Li3Np2Se6Y in C2/m by r²SCAN shifted to the HSE06 gap → refractive index at 589 nm normal to the ab plane 2.56, n (E ∥ a, λ = 589 nm) 3.31, refractive index at 589 nm for light polarized along b 3.32
Rb3VBr7 in Cm by r²SCAN+U+rVV10 shifted to the HSE06 gap → principal refractive index at 589 nm (33° from a) 1.25, refractive index at 589 nm for light polarized along b 1.76, n (λ = 589 nm, E at 15° to c) 1.77
CsCeScS5 in Cmcm by r²SCAN+rVV10 shifted to the HSE06 gap → n (E ∥ a, λ = 589 nm) 2.97, refractive index at 589 nm for light polarized along b 2.76, n (E ∥ c, λ = 589 nm) 3.08
AgI4KLi2 in I-42m by r²SCAN+rVV10 shifted to the HSE06 gap → index of refraction at 589 nm for light polarized perpendicular to the c-axis 2.00, n (E ∥ c, λ = 589 nm) 1.94
double perovskite NbO6SmSr2 by r²SCAN shifted to the HSE06 gap → refractive index at 589 nm approximately along c* 2.05, refractive index at 589 nm for light polarized along b 2.06, principal refractive index at 589 nm (7° from a) 2.06
As3Ba5H in P6_3/mcm by r²SCAN+rVV10 shifted to the HSE06 gap → index of refraction at 589 nm for light polarized perpendicular to the c-axis 3.83, n (E ∥ c, λ = 589 nm) 3.43
C4H8ClN5 in P-1 by r²SCAN+rVV10 shifted to the HSE06 gap → principal refractive index at 589 nm (53° from a) 1.53, n (λ = 589 nm, E at 32° to c) 1.80, principal refractive index at 589 nm (43° from a) 1.95
C18H16O6 in P-1 by r²SCAN+rVV10 shifted to the HSE06 gap → principal refractive index at 589 nm (45° from a) 1.52, index of refraction at 589 nm along a principal axis tilted 16° from b 2.21, n (λ = 589 nm, E at 44° to c) 2.29
Ac2CeCoO6 in P2_1/c by r²SCAN+U shifted to the HSE06 gap → n (λ = 589 nm, E at 14° to c) 2.14, refractive index at 589 nm for light polarized along b 2.16, principal refractive index at 589 nm (21° from a) 2.17
C2H10Ga2Ge4N2O12 in P-1 by r²SCAN+rVV10 shifted to the HSE06 gap → index of refraction at 589 nm along a principal axis tilted 28° from b 1.68, n (λ = 589 nm, E at 46° to c) 1.68, principal refractive index at 589 nm (41° from a) 1.70
Bi2Se4Sr in R-3m by r²SCAN+rVV10 shifted to the HSE06 gap → index of refraction at 589 nm for light polarized perpendicular to the c-axis 4.23, n (E ∥ c, λ = 589 nm) 3.66
Rh5Sb5Ta4 in I-4 by r²SCAN shifted to the HSE06 gap → index of refraction at 589 nm for light polarized perpendicular to the c-axis 5.06, n (E ∥ c, λ = 589 nm) 5.00